Calculated properties

[PBEsol on HSE06 bands + SOC] MgAl2O4 spinel in Fd-3m, holes: total DOS mass m_d* at T = 300 K = 15 mₑ, 300 K effective density of states of the band = 140 ×10¹⁹ per cm³, modelled thermoelectric power at 1 × 10¹⁸ carriers/cm³ and 300 K = 760 μV/K, modeled maximum power factor at 300 K = 14 μW/(cm K²), high-frequency dielectric constant = 2.80, low-frequency dielectric constant ε(0) = 7.7
[PBEsol on HSE06 bands + SOC] GaAl7N8 in Cm, p-type carriers: total DOS mass m_d* at T = 300 K = 1.6 mₑ, 300 K effective density of states of the band = 5.3 ×10¹⁹ per cm³, modelled thermoelectric power at 1 × 10¹⁸ carriers/cm³ and 300 K = 510 μV/K, modeled maximum power factor at 300 K = 18 μW/(cm K²), high-frequency dielectric constant = 4.20, low-frequency dielectric constant ε(0) = 8.2